Within DFT-r2SCAN, Ca$_{2}$Pd$_{3}$As$_{2}$ (C2/m) is found to have a compression modulus of 82 GPa.